Computed values

Formula  Theory  Remark  Result
Si–Ba–O–N glass (35.7 at.% Si, 2.7 at.% Ba, 37 at.% O and 24.7 at.% N)  r2SCAN+rVV10  a learned potential made the glass; this method failed its lab check; its conductivities tend to be low  harmonic (Allen-Feldman) thermal conductivity at 600 K 1.16 W/(m·K)
amorphous Sn67Ge18Zn9Al6 oxide  r2SCAN+rVV10  a learned potential made the glass; this method failed its lab check; its conductivities tend to be low  harmonic (Allen-Feldman) thermal conductivity at 100 K 0.417 W/(m·K); harmonic (Allen-Feldman) thermal conductivity at 150 K 0.563 W/(m·K); harmonic (Allen-Feldman) thermal conductivity at 200 K 0.665 W/(m·K); harmonic (Allen-Feldman) thermal conductivity at 250 K 0.738 W/(m·K); harmonic (Allen-Feldman) thermal conductivity at 400 K 0.852 W/(m·K); harmonic (Allen-Feldman) thermal conductivity at 500 K 0.887 W/(m·K)
Al–Si–Y–O glass (21.4 at.% Al, 12.4 at.% Si, 3.8 at.% Y and 62.5 at.% O)  r2SCAN+rVV10  a learned potential made the glass; this method failed its lab check; its conductivities tend to be low  harmonic (Allen-Feldman) thermal conductivity at 600 K 1.32 W/(m·K)
La–Al–Zr–O–N glass (20.7 at.% La, 13.8 at.% Al, 6.1 at.% Zr, 49.8 at.% O and 9.5 at.% N)  r2SCAN+rVV10  a learned potential made the glass; this method failed its lab check; its conductivities tend to be low  harmonic (Allen-Feldman) thermal conductivity at 100 K 0.380 W/(m·K); harmonic (Allen-Feldman) thermal conductivity at 150 K 0.522 W/(m·K); harmonic (Allen-Feldman) thermal conductivity at 200 K 0.622 W/(m·K); harmonic (Allen-Feldman) thermal conductivity at 250 K 0.692 W/(m·K); harmonic (Allen-Feldman) thermal conductivity at 400 K 0.800 W/(m·K); harmonic (Allen-Feldman) thermal conductivity at 500 K 0.833 W/(m·K)